GGA-PBEsol gives beta′-AgZn (Pm-3m) a unit cell volume (Z = 1) of 30.28 Å³ and a volume per atom of 15.14 Å³.

GGA-PBE gives TiW5N6 (C2/m) a unit cell volume of 258.9 Å³, a number of atoms in the cell of 24 and a volume per atom of 10.79 Å³.

GGA-PBEsol gives GdCo2Ge2 (I4/mmm) a volume of the conventional unit cell (Z = 2) of 154.1 Å³ and a volume per atom of 15.41 Å³.

LC-ωPBE gives Li2SrI4 (C2/m) a unit cell volume of 546.3 Å³ and a number of formula units Z of 2.

r²SCAN gives Ba4Sn3PbS8 (P1) a volume of the unit cell of 478.3 Å³ and a number of atoms in the cell of 16.

GFN1-xTB (tight binding) predicts that In3AlN4 (P-43m) has a volume of the conventional unit cell of 127.8 Å³, a number of atoms in the cell of 8 and a volume per atom of 15.98 Å³.

GGA-PBEsol predicts that ZrRh3B (Pm-3m) has a conventional cell volume of 68.38 Å³ and a number of atoms in the cell of 5.

vdW-DF3-opt2 predicts that Ni2In-type SrH2 has a cell volume (Z = 2) of 80.59 Å³.

GGA-PBEsol gives AlLuO3 (P3m1) a cell volume (5 atoms) of 57.03 Å³.

r²SCAN gives KCo2P2 (I4/mmm) a unit cell volume of 175.0 Å³ and a number of atoms in the cell of 10.

r2SCAN+rVV10 gives AgMn2InSe4 (I-42m) a cell volume V of 415.7 Å³ and a number of formula units Z of 2.

GGA-PBEsol gives Ti2PdZn (P4/mmm) a cell volume V of 60.39 Å³ and a number of formula units Z of 1.